Computed values

## CaBa3Si2 (space group Ibam), K on the Ba site, Wyckoff site 4a, (x, y, z) = (0, 0, 0.25), atomic chemical potentials minimizing the defect formation energy
r²SCAN with HSE06 band edges results
formation energy with Fermi level in mid gap: 0.69 eV

## ReNiAcO6 (space group P312)
r²SCAN+U shifted to the HSE06 gap results
refractive index at 589 nm (across c): 2.51
refractive index at 589 nm (along c): 2.37

## Y3NiAg2In3 (space group P-62m)
r2SCAN results
wavelength (dip in reflectance): 420 nm
reflectance (dip in reflectance): 44 %

## Sn_Si at the C54-TiSi2(010)/Si(001) interface, 1.35×10¹⁴ cm⁻²
HSE06 results
remark: an idealized interface; the same calculation in r2SCAN failed its lab check
shift of the electron barrier (doped less clean): -0.02 eV

## SnCo2Fe2 (space group R-3m)
r2SCAN results
remark: without LO-TO splitting
top optical phonon: 254 cm-1

## BaP10 (space group Cmc21), holes
HSE06 + SOC results
Seebeck coefficient at 900 K (doping 1e+18 per cm³): 727 μV/K
Seebeck coefficient at 900 K (doping 1e+19 per cm³): 529 μV/K
Seebeck coefficient at 900 K (doping 1e+20 per cm³): 332 μV/K
Seebeck coefficient at 900 K (doping 1e+21 per cm³): 149 μV/K

## PdSc3S (space group Cmcm)
r2SCAN results
interband ε2 (0.5 eV): 48
interband ε2 (0.75 eV): 39
interband ε2 (1 eV): 36
interband ε2 (1.25 eV): 27
interband ε2 (1.5 eV): 19
interband ε2 (2 eV): 9.9

## stibioclaudetite (SbAsO3), Te on the Sb site
r²SCAN+rVV10 with HSE06 band edges results
emission width at 300 K (hole capture at charge -1): 0.58 eV

## MnSnF6 (space group R-3), at 300 K
r²SCAN+U results
lattice thermal conductivity within one 100 nm grain (a): 2.8 W/(m K)
lattice thermal conductivity within one 100 nm grain (b): 2.8 W/(m K)
lattice thermal conductivity within one 100 nm grain (c): 3.6 W/(m K)

## ReF4 (space group Cmce)
r²SCAN+U+rVV10 results
lead of parallel spins over the best other order: -62.1 meV per magnetic atom

## CdHgSe2 (space group Cm)
r²SCAN+rVV10 results
elastic constant (C44): 18.1 GPa
elastic constant (C55): 14.6 GPa
elastic constant (C66): 9.7 GPa
elastic constant (C15): 2.4 GPa
elastic constant (C25): 5.3 GPa
elastic constant (C35): -7.5 GPa

## Bi2Au2Sb (space group R-3m)
r²SCAN+rVV10 results
electrons per atom (filled shells, Au 5d): 9.6
band centre from the Fermi level (filled shells, Au 5d): -4.87 eV
electrons per atom (filled shells, Bi 6s): 1.9
band centre from the Fermi level (filled shells, Bi 6s): -10.96 eV
electrons per atom (filled shells, Bi 6p): 3.2
band centre from the Fermi level (filled shells, Bi 6p): -2.99 eV

## Au2Pd (space group C2/m)
SevenNet-l3i5 (machine-learned potential) results
lowest optical phonon at the zone centre (negative if imaginary): 65.55 cm⁻¹

## CsCaCO3F (space group P-62m), conduction electrons
r²SCAN + SOC results
Seebeck coefficient at 300 K (doping 1e+18 per cm³): -420 μV/K
Seebeck coefficient at 300 K (doping 1e+19 per cm³): -228 μV/K
Seebeck coefficient at 300 K (doping 1e+20 per cm³): -78 μV/K

## VAgRb2S4 (space group Fddd), at the r2SCAN+rVV10 geometry
G₀W₀@PBE results
computed least direct gap: 2.87 eV

## zircon-type HfSiO4, defect pair of F on the O site and the Hf vacancy
r2SCAN results
remark: the host may rearrange around F_O–v_Hf(+2); a lower state of F_O–v_Hf(+2) may be missing; the host may rearrange around v_Hf(+1)
binding energy (positive if they attract) (F_O(+1) + v_Hf(+1) → F_O–v_Hf(+2)): 1.33 eV